Simulation summary

According to DFT-r2SCAN, CuNaSe3Zr (Pnma) has a cell volume V of 539.5 Å³ and a number of formula units Z of 4.
At the DFT (LDA) level, ordered Si0.5Sn0.5 (R-3m) shows a cell volume V (hexagonal axes) of 308.9 Å³, a number of atoms in the cell of 12 and a volume per atom of 25.74 Å³.
At the DFT-r2SCAN level, AuBaCa2Sr (P4/mmm) shows a cell volume V (5 atoms) of 218.3 Å³.
At the DFT-r2SCAN level, HfVB4 (Pbam) shows a cell volume V of 218.2 Å³ and a number of atoms in the cell of 24.
At the rev-vdW-DF2 level, HfTe6TiZr (Cm) shows a cell volume V of 517.5 Å³ and a number of atoms in the cell of 18.
At the DFT-PBE level, nickel shows a cell volume V (4 atoms) of 43.53 Å³.
At the DFT-r2SCAN level, Cu3Pd6Ta (P21/m) shows a cell volume V (20 atoms) of 284.4 Å³.
According to MACE-MPA-0 (machine-learned potential), Fe2Pd9Pt (P4/mmm) has a cell volume V of 179.8 Å³, a number of atoms in the cell of 12 and a volume per atom of 14.99 Å³.
According to SG4, MoPt2 (I4/mmm) has a cell volume V of 89.46 Å³ and a number of atoms in the cell of 6.
According to GFN1-xTB (tight binding), Ge3Si5 (Cm) has a cell volume V of 364.4 Å³ and a number of formula units Z of 2.
At the PET-OMat-S (machine-learned potential) level, AsGaInN (R3m) shows a cell volume V (hexagonal axes) of 234.1 Å³ and a number of atoms in the cell of 12.
At the DFT-PBEsol level, Co7Ir (I4/mmm) shows a cell volume V of 178.1 Å³ and a number of formula units Z of 2.
According to DFT-PBEsol, Cd3MgS3Se (R3m) has a cell volume V (hexagonal axes) of 599.1 Å³ and a number of atoms in the cell of 24.
At the DFT-HSE06 level, Be3HgS4 (P-43m) shows a cell volume V (8 atoms) of 135.1 Å³.
At the PET-MAD-S 1.6+D3(BJ) (machine-learned potential) level, NaRbS2Zn (C2/c) shows a cell volume V of 495.7 Å³ and a number of formula units Z of 4.
At the MACE-MPA-0 (machine-learned potential) level, CrTe2 (Pnnm) (remark: not the ground state) shows a cell volume V (Z = 2) of 154.6 Å³ and a volume per atom of 25.76 Å³.
According to DFT-PBEsol, Cd2Zn5S7 (R3m) has a cell volume V (hexagonal axes, Z = 3) of 868.9 Å³.
At the SevenNet-l3i5+D3(BJ) (machine-learned potential) level, cesium iodate (R3m) shows a cell volume V (hexagonal axes) of 311.6 Å³ and a number of atoms in the cell of 15.
According to TM, VZn3 (Pm-3m) has a cell volume V (Z = 1) of 53.37 Å³.
At the DFT-HSE06 level, Ti4MoIr3 (I4/mmm) shows a cell volume V (16 atoms) of 236.1 Å³.
According to r2SCAN+rVV10, Cl2Mo2O11W2 (C2) has a cell volume V (Z = 2) of 527.7 Å³.
According to DFT-r2SCAN, MoRh3Zn2 (P4/mmm) has a cell volume V (6 atoms) of 82.28 Å³.
According to DFT-PBEsol, RuTi2 (Fmmm) has a cell volume V (12 atoms) of 177.1 Å³.
According to DFT-PBEsol, Cs4BeAsP (R3m) has a cell volume V (hexagonal axes, 21 atoms) of 841.0 Å³.
According to DFT-r2SCAN, O6Pd3PtRb2 (R-3m) has a cell volume V (hexagonal axes) of 640.4 Å³ and a number of atoms in the cell of 36.
According to SevenNet-0 (machine-learned potential), HfN2Ti (P4/mmm) has a cell volume V of 43.09 Å³ and a number of formula units Z of 1.
According to RPBE, NaPSr (P-62m) has a cell volume V of 240.1 Å³ and a number of atoms in the cell of 9.
According to DFT-r2SCAN, 3R-silver indium oxide has a cell volume V (hexagonal axes) of 177.0 Å³, a number of atoms in the cell of 12 and a volume per atom of 14.75 Å³.
According to DFT-PBEsol, KCa4(BO3)3 (Ama2) has a cell volume V of 782.0 Å³, a number of formula units Z of 4 and a volume per atom of 11.50 Å³.
At the SevenNet-l3i5 (machine-learned potential) level, CuIn2Se3Cl (Cm) shows a cell volume V (Z = 2) of 403.8 Å³.
According to DFT-r2SCAN, TaNb3Co4Si4 (P-43m) has a cell volume V of 175.4 Å³, a number of formula units Z of 1 and a volume per atom of 14.62 Å³.
At the r2SCANh level, ordered Ge0.125Si0.875 (P-43m) shows a cell volume V of 162.9 Å³, a number of atoms in the cell of 8 and a volume per atom of 20.36 Å³.